Computed values

| Formula | Space group | Method | Result |
|---|---|---|---|
| ordered Ba0.5Sr0.5HfO3 | Fm-3m, #225 | DFT (PBEsol) | unit-cell volume 562.0 Å³; number of atoms in the cell 40 |
| Pt4AuZn5 | P4/mmm | r2SCAN meta-GGA | volume of the unit cell (Z = 1) 144.7 Å³ |
| In<sub>2</sub>BAlSb<sub>4</sub> | Pm | MACE-MPA-0 (machine-learned potential) | unit cell volume (Z = 1) 239.3 Å³ |
| BaO | F-43m | r2SCAN-L | volume of the conventional unit cell 206.9 Å³; number of atoms in the cell 8; volume per atom 25.86 Å³ |
| Ba<sub>3</sub>Ga<sub>5</sub> | P6<sub>3</sub>/mmc | r2SCAN meta-GGA | conventional cell volume (Z = 2) 443.5 Å³; volume per atom 27.72 Å³ |
| Nb<sub>2</sub>VN<sub>3</sub> | P-3m1 | r2SCAN meta-GGA | cell volume (18 atoms) 183.6 Å³ |
| TlHSe | P-1 | HSE06+D3 | cell volume V (6 atoms) 156.5 Å³ |
| MnAlF<sub>5</sub> | C2/c | r2SCAN+U | unit-cell volume (Z = 4) 336.0 Å³ |
| C17H18O3S | P-1 | r2SCAN+rVV10 | conventional cell volume 703.6 Å³; number of atoms in the cell 78; volume per atom 9.020 Å³ |
| Hf<sub>2</sub>WTc<sub>3</sub> | Ama2 | r2SCAN meta-GGA | volume of the unit cell (24 atoms) 410.4 Å³ |
| L12 NbZn3 | Pm-3m | DFT (PBE) | volume of the unit cell 60.83 Å³; number of formula units Z 1; volume per atom 15.21 Å³ |
| Sr<sub>3</sub>Al<sub>2</sub>O<sub>6</sub> | P2<sub>1</sub>/c | r2SCAN meta-GGA | cell volume 310.6 Å³; number of formula units Z 2; volume per atom 14.12 Å³ |
| Cu<sub>2</sub>PS<sub>4</sub> | I-42m | SevenNet-l3i5 (machine-learned potential) | unit cell volume (14 atoms) 276.5 Å³; volume per atom 19.75 Å³ |
| K3SbS4 | Cmc21 | PET-OMat-S+D3(BJ) (machine-learned potential) | volume of the conventional unit cell 901.7 Å³; number of formula units Z 4; volume per atom 28.18 Å³ |
| CoIn<sub>3</sub> | P4<sub>2</sub>/mnm | SevenNet-l3i5 (machine-learned potential) | conventional cell volume (Z = 4) 340.8 Å³ |
| SrAg<sub>2</sub>SiS<sub>3</sub>Se | P1 | DFT (PBEsol) | unit cell volume (8 atoms) 175.0 Å³; volume per atom 21.87 Å³ |
| SrO<sub>6</sub>Br<sub>2</sub> | C2/c | r2SCAN meta-GGA | unit cell volume 590.9 Å³; number of atoms in the cell 36 |
| TlAuI<sub>2</sub>Br<sub>6</sub> | P-1 | r2SCAN+rVV10 | unit cell volume 354.5 Å³; number of formula units Z 1 |
| NaZnSiO3(OH) | P2_12_12_1, #19 | r2SCAN meta-GGA | volume of the conventional unit cell (Z = 4) 368.0 Å³; volume per atom 11.50 Å³ |
| Rh<sub>7</sub>Au | Fm-3m | GFN1-xTB (tight binding) | cell volume V (Z = 4) 470.0 Å³ |
| TiRu<sub>7</sub> | Fm-3m | MACE-MPA-0 (machine-learned potential) | volume of the conventional unit cell (32 atoms) 453.6 Å³ |
| Li<sub>3</sub>Cd<sub>2</sub>SbO<sub>6</sub> | C2/m | r2SCAN meta-GGA | cell volume 268.8 Å³; number of formula units Z 2 |
| WTi<sub>3</sub>O<sub>8</sub> | C2/m | PET-OMat-S (machine-learned potential) | unit cell volume (Z = 2) 266.9 Å³ |
| SrZn2Sb2 | P-3m1 | DFT (PBEsol) | unit cell volume (Z = 1) 132.3 Å³ |
| CaAgAs | P-6m2 | DFT (PBEsol) | unit cell volume (9 atoms) 196.3 Å³; volume per atom 21.82 Å³ |
| AuPd2NiSn2 | P3m1 | r2SCAN meta-GGA | conventional cell volume 99.38 Å³; number of formula units Z 1; volume per atom 16.56 Å³ |
| LaAuAl | Pnma | r2SCAN meta-GGA | conventional cell volume (Z = 4) 277.8 Å³; volume per atom 23.15 Å³ |
| Ba3CaMg5Bi6 | Cm | r2SCAN meta-GGA | volume of the conventional unit cell 1049 Å³; number of atoms in the cell 30; volume per atom 34.96 Å³ |
| chalcopyrite-type ZnSnSb<sub>2</sub> | - | DFT (PBEsol) | unit cell volume 496.3 Å³; number of formula units Z 4; volume per atom 31.02 Å³ |
| Pb<sub>2</sub>HgS<sub>2</sub>Se | P1 | HSE06 hybrid DFT | volume of the unit cell 167.5 Å³; number of atoms in the cell 6 |
| PtPdAgIn | Pmmm | vdW-DF2 | unit cell volume (Z = 1) 76.24 Å³ |
| CaMnGe | P4/nmm | r2SCAN meta-GGA | volume of the conventional unit cell 128.2 Å³; number of atoms in the cell 6 |